Simulation summary

formula  space group  functional  volume of the unit cell [Å³]  number of formula units Z  volume per atom [Å³]
GaNbZrC  P63mc  PBEsol  121.9  2  15.24